Calculated properties

- HfZrO4 (hafnium zirconate) (P21/c, No. 14), CB electrons: HSE06 + SOC S (600 K, doping 1e+18 cm⁻³) -739 μV K⁻¹, S (600 K, doping 1e+19 cm⁻³) -542 μV K⁻¹, S (600 K, doping 1e+20 cm⁻³) -350 μV K⁻¹, S (600 K, doping 1e+21 cm⁻³) -186 μV K⁻¹
- Ca4AsPO (I4mm): DFT-r2SCAN dE_g/dP -30.3 meV/GPa, theoretical hydrostatic deformation potential of the gap (dE_g/dlnV) 1.91 eV, theoretical volume deformation potential of the minimum direct band gap 1.20 eV, incompressibility K 63.0 GPa
- Ag3Ge4MgSr2 (P-4m2, No. 115): DFT-r2SCAN theoretical band-gap energy 0.00 eV
- Na3MnBr6 (C2/c): r²SCAN+U+rVV10 E_f -1.40 eV atom⁻¹
- CrNbO4 (chromium orthoniobate) (C2/m, No. 12): r²SCAN+U shifted to the HSE06 gap refractive index extrapolated to infinite wavelength 2.14, clamped-ion dielectric permittivity ε(∞) 4.60, n at 589 nm 2.21, long-wavelength birefringence 0.097, Δn(589 nm) 0.108, constringence 23
- 2H-MoS2 (P63/mmc), N on S's site: DFT-r2SCAN (0/−) thermodynamic transition level above the valence band edge 0.12 eV
- CeCr4Am3O12 (Pm): r²SCAN+U V/N 11.5 A^3/atom
- CrRu3 (Pmmn, No. 59), (001) surface plane, 9.2 Å slab: DFT-r2SCAN surface energy per unit area 2.72 J m⁻²
- Al6Ge5 (R-3c, No. 167): DFT-r2SCAN mass-specific isochoric heat capacity at 298 K 0.475 J g⁻¹ K⁻¹
- CeOs4B4 (P42/n): DFT-r2SCAN C11 376 GPa, C12 209 GPa, C13 195 GPa, C33 516 GPa, C44 149 GPa, C66 167 GPa
- SrLaAu (Cmcm): DFT-r2SCAN C11 53.7 GPa, C12 31.2 GPa, C13 19.8 GPa, C22 43.8 GPa, C23 19.8 GPa, C33 47.3 GPa
- AuBaGaMg2 (I4mm, No. 107): DFT-r2SCAN bulk elastic modulus 46 GPa
- C4HfZr4 (I4/m, No. 87), He interstitial (He_i): DFT-r2SCAN Δμ_tot of the cell upon incorporation of a single He atom 0.94 μB
- GeO6Si2 (Ima2, No. 46): HSE06+BSE binding energy of the lowest Q = 0 exciton 1.313 eV, n_BSE(589 nm) 1.641
- CaFeSi2 (P21/m, No. 11): DFT-r2SCAN shear modulus μ 64.6 GPa, elastic modulus 155 GPa, Poisson's ratio ν 0.20, ρ_calc 3.68 g/cm³, incompressibility K 86.3 GPa, universal anisotropic index 0.56
- HgMg2S2Te (I-4m2, No. 119): DFT-r2SCAN E_f -0.96 eV atom⁻¹